First-principles data

orthorhombic Au-Pb compound AuPb4 in Ccce
functional: SevenNet-l3i5 (machine-learned potential)
cell volume (20 atoms): 591.4 Å³
volume per atom: 29.57 Å³

triclinic ZnInAlSeTe3 in P1
functional: r2SCAN meta-GGA
cell volume (Z = 1): 216.2 Å³

triclinic HgAs2S4 in P1
functional: r2SCAN meta-GGA
cell volume (7 atoms): 181.2 Å³

orthorhombic potassium magnesium cadmium phosphide (KMg3CdP3) in Pmm2
functional: PET-OMat-S (machine-learned potential)
cell volume (Z = 1): 194.4 Å³

LaCu2Ga2 in P4/nmm
functional: r2SCAN+rVV10
cell volume: 180.8 Å³
number of atoms in the cell: 10

RuTe2 in Pa-3
functional: r2SCAN meta-GGA
cell volume (12 atoms): 267.4 Å³

orthorhombic cobalt silicide (CoSi2) in Pnnm
functional: MACE-MPA-0 (machine-learned potential)
cell volume: 78.71 Å³
number of atoms in the cell: 6

tetragonal barium silver tin germanide (BaAg2SnGe) in I4mm
functional: DFT (PBEsol)
cell volume: 240.1 Å³
number of atoms in the cell: 10

tetragonal Ta-Mo compound TaMo4 in I4/mmm
functional: r2SCAN meta-GGA
cell volume: 160.6 Å³
number of formula units Z: 2

AuZnAl in F-43m
functional: MACE-MPA-0 (machine-learned potential)
cell volume (12 atoms): 224.5 Å³

monoclinic Mn-Au-Cu compound MnAu8Cu2 in C2/m
functional: DFT (PBEsol)
cell volume (22 atoms): 347.6 Å³

orthorhombic In3SbS4 in Pnma
functional: r2SCAN+rVV10
cell volume: 785.0 Å³
number of formula units Z: 4